Computed values

B3LYP-D3(BJ) run on SiMe(iPr)(NMe2)2, 240 °C finished: saddle energy on oxide = 0.32 eV, reaction energy on oxide = -0.86 eV
B3LYP-D3(BJ) run on BMe(OCH2CF3)(NMe2), 250 °C finished: saddle energy on oxide = 0.42 eV, reaction energy on oxide = -0.23 eV
B3LYP-D3(BJ) run on GeH3(NCCCC) (T = 150 °C) finished: saddle energy on oxide = 0.07 eV, reaction energy on oxide = -0.41 eV
PBE-D3 run on methyltris(dimethylamino)silane (200 °C) finished: saddle energy on oxide = 0.34 eV, reaction energy on oxide = -0.74 eV, log10 of the selectivity for oxide = 8.54